Calculated properties

With r²SCAN, we obtain for P at an interstitial site (Pᵢ) in ZrNb₅C₄ (space group C2/m, monoclinic) a P–host binding energy for a single guest atom of 0.62 eV, a V(host + one P atom) − V(host) of 14.1 Å³ and a ΔM_tot of the cell on adding one P atom of 0.00 Bohr magnetons.